Measured properties

formula	bulk modulus (measured) [GPa]
RbI (Fm-3m, rocksalt, low-temperature limit)	13.3
Al (fcc, 298 K)	72
LaCO3F (bastnäsite, third-order Birch-Murnaghan fit to 11.3 GPa, 298 K)	105
Er (hcp)	44
Al (polycrystal)	74.81
Ce	21.5
PbS (Fm-3m, rock salt, from stiffness constants)	59.33